Compound, Symmetry, Case, Theory, Result
Ag2 Ca1 Sn2, I4/mmm, -, PET-OMat-S (machine-learned potential), lowest optical phonon at the zone centre (negative if imaginary) 37.55 cm⁻¹
Mg1 Nb1 O3, R3c, "double counting: following, bands: pbesol, kelvin: 600", PBEsol+DMFT at 600 K with no U on the anions, "magnetic ions' share of the states at the poorer edge of the gap by DMFT, taken as 0 if there is no gap or a wide band sets it 0.00 %"